Computed values

- rhombohedral MgZn2Sc2O6 (R3m, No. 160): DFT-PBEsol elastic Debye temperature 513.7 K